Calculated properties

Zr$_2$HfTiO$_8$ [Immm] was studied in LDA, where its unit cell volume equals 283.0 Å³ and its number of atoms in the cell equals 24. Within PBE, Y$_3$Fe$_4$Co$_9$B$_2$ [P6/mmm] is found to have a volume of the unit cell of 234.9 Å³, a number of formula units Z of 1 and a volume per atom of 13.05 Å³. Within PET-MAD-S 1.6 (machine-learned potential), TiNb$_2$C$_2$ [Immm] is found to have a unit cell volume (Z = 2) of 128.0 Å³. Within PET-OMat-S (machine-learned potential), CoPd3 [I4/mmm] is found to have a unit cell volume (8 atoms) of 115.1 Å³. Within r2SCAN+SOC, Ti2SiGe [P2/m] is found to have a unit cell volume (4 atoms) of 60.80 Å³. IrCuCdGa [I-4m2] was studied in r2SCAN, where its volume of the unit cell (8 atoms) equals 119.6 Å³ and its volume per atom equals 14.94 Å³. Ge$_2$SiSe$_3$ [P2$_1$/m] was studied in r2SCAN+rVV10, where its cell volume V equals 307.9 Å³ and its number of formula units Z equals 2. Within PBEsol, TaNb$_3$Si$_3$Ge [Pm] is found to have a cell volume of 128.1 Å³ and a number of formula units Z of 1.